MgSn₂O₃ (100) in No. 62, outermost layer O, subsurface O and Sn
functional: r²SCAN
theoretical surface electronic gap: 0.87 eV

C₃H₁₂Li₂N₆O₇S (111̄) in No. 15, outermost layer H₃O, subsurface Li
functional: r2SCAN+rVV10
theoretical surface electronic gap: 5.83 eV

aluminum selenate (Al₂(SeO₄)₃) in No. 148, (011̄2) surface plane, outermost layer a half layer of O, subsurface a half layer of O and O
functional: r²SCAN
theoretical surface electronic gap: 3.78 eV

AgBi₃O₆ (101̄) in No. 10, outermost layer a half layer of Bi, subsurface 2 O
functional: r²SCAN
theoretical surface electronic gap: 0.79 eV

calcium oxalate (CaC₂O₄) in No. 53, (100) surface plane, outermost layer 2 O, subsurface C
functional: r²SCAN
theoretical surface electronic gap: 3.39 eV

wolframite-type magnesium tungstate (110), outermost layer 2 O, subsurface MgW
functional: r²SCAN
theoretical surface electronic gap: 3.67 eV

SrAl₂Te₂Se₂ (011) in No. 66, outermost layer TeSe, subsurface SrAl₂
functional: r2SCAN+rVV10
theoretical surface electronic gap: 2.50 eV

Be2TeSe in P-4m2, (110) surface, ending in half a plane of Be over TeSe
functional: r²SCAN
theoretical surface electronic gap: 2.29 eV

BaNd₂PtO₅ (101) in No. 127, outermost layer Nd, subsurface 2 O
functional: r²SCAN
remark: 4f levels left out
theoretical surface electronic gap: 1.29 eV

Sr3Si2As4 in C2/c, (010) surface, ending in Sr over SrAs2
functional: r2SCAN+rVV10
theoretical surface electronic gap: 1.17 eV

C₃₀H₂₆Cu₃N₄O₁₀ (010) in No. 2, outermost layer H (out of 4 H), subsurface a half layer of H, C, C, a half layer of H, C, 3 H (out of 4 H) and C
functional: r2SCAN+rVV10
theoretical surface electronic gap: 0.79 eV

YNbO₂(SeO₃)₂ (010) in No. 64, outermost layer a half layer of O, subsurface O
functional: r²SCAN
theoretical surface electronic gap: 1.11 eV

AuRuF₆ (112̄0) in No. 148, outermost layer F, subsurface F
functional: r²SCAN
theoretical surface electronic gap: 0.34 eV

RbY₃F₁₀ (111) in No. 225, outermost layer 3 F, subsurface 3 F and RbY₃
functional: r²SCAN
theoretical surface electronic gap: 7.77 eV

CuMg5O6 in C2/m, (10-1) surface, ending in O over CuMg5O4
functional: r²SCAN
theoretical surface electronic gap: 1.03 eV

platinum(II) sulfide (PtS) in No. 131, (100) surface plane, outermost layer a half layer of PtS₂, subsurface Pt
functional: r²SCAN
theoretical surface electronic gap: 0.63 eV

palladium dioxide (PdO₂) in No. 58, (100) surface plane, outermost layer O, subsurface Pd
functional: r²SCAN
theoretical surface electronic gap: 0.00 eV

monoclinic aluminum niobate (010) in No. 12, outermost layer AlNbO₄, subsurface AlNbO₄
functional: r²SCAN
theoretical surface electronic gap: 3.43 eV

strontium orthoplumbate (Sr₂PbO₄) in No. 55, (101) surface plane, outermost layer O, subsurface O
functional: r²SCAN
theoretical surface electronic gap: 1.70 eV

CdInSbTe in R3m, (11-20) surface, ending in CdInSbTe over CdInSbTe
functional: r2SCAN+rVV10
theoretical surface electronic gap: 0.52 eV

zirconium tetrachloride (ZrCl₄) in No. 13, (010) surface plane, outermost layer 2 Cl, subsurface Zr
functional: r2SCAN+rVV10
theoretical surface electronic gap: 3.92 eV